Calculated properties

With hybrid DFT (HSE06), we obtain for MgPb2Sn2S5 (R3m) a cell volume (hexagonal axes) of 719.9 Å³ and a number of formula units Z of 3. With DFT (PBE), we obtain for Ba2RuSnO6 (P4/mmm) a unit-cell volume (Z = 1) of 139.0 Å³. With DFT (PBEsol), we obtain for PbCO2Cl (C2/m) a unit cell volume (Z = 4) of 321.5 Å³. With DFT (PBEsol), we obtain for Ca2In2Bi3 (C2/m) a unit cell volume of 450.0 Å³ and a number of atoms in the cell of 14.